DFT results

r2SCAN, with the coupling to phonons run on beta-Sn [I41/amd], mu star: 0.09 finished: γ (r2SCAN) = 1.84 mJ/(mol K²); vs measured: Sommerfeld coefficient 1.78 mJ/(mol K²) (β (white))
r2SCAN with the coupling to phonons run on 312 MAX phase Ti3GeC2 finished: γ (r2SCAN) = 5.74 mJ/(mol K²); vs measured: Sommerfeld coefficient 6.42 mJ/(mol K²) (MAX phase, low-temperature heat capacity)